r2SCAN predicts that trigonal SnAuSb (No. 156) has a volume of the unit cell (3 atoms) of 74.69 Å³.
PBEsol gives hexagonal InAuHf (No. 187) a unit cell volume of 58.49 Å³ and a number of atoms in the cell of 3.
mBEEF predicts that monoclinic ZnCd3Mg2O6 (No. 5) has a unit cell volume (Z = 2) of 413.4 Å³.
r2SCAN predicts that tetragonal Ru2MgO6 (No. 136) has a unit cell volume (18 atoms) of 191.2 Å³.
PBEsol predicts that tetragonal Al4Ni3Pt (No. 123) has a volume of the conventional unit cell of 99.03 Å³ and a number of atoms in the cell of 8.
r²SCAN+SOC predicts that tetragonal AlPt2Ti3 (No. 123) has a unit-cell volume (6 atoms) of 93.05 Å³.
r²SCAN+rVV10 predicts that CsMo30Sb12P24 (Pmm2) has a unit cell volume (67 atoms) of 1280 Å³.
r²SCAN+rVV10 gives Cs5BiHfO3 (Cmc21) a unit-cell volume (Z = 4) of 1466 Å³.